MACE-MPA-0 (machine-learned potential) run on TaNb2ZrS8 (No. 187) (remark: doubtful: it includes the strain energy of another functional's geometry) finished: energy of formation = -1.09 eV/atom